zinc blende BAs by GFN1-xTB (tight binding) => conventional cell volume 104.5 Å³, number of atoms in the cell 8
PbSn(PO4)2 (space group R-3) by PBEsol => unit cell volume (hexagonal axes, Z = 3) 441.7 Å³, volume per atom 12.27 Å³
C₈H₁₂N₆O₇ (space group P2₁, monoclinic) by r2SCAN+rVV10 => unit cell volume (66 atoms) 609.8 Å³, volume per atom 9.240 Å³
In₃Ni₂ (space group P3̄m1, trigonal) by PBE => unit cell volume 91.38 Å³, number of formula units Z 1, volume per atom 18.28 Å³